Simulation summary

Ag3CmF7 (Cm) by r2SCAN -> spin-orbit-corrected formation energy per atom -2.259 eV/atom, density of states at the Fermi level with spin-orbit coupling 0.55 per eV per atom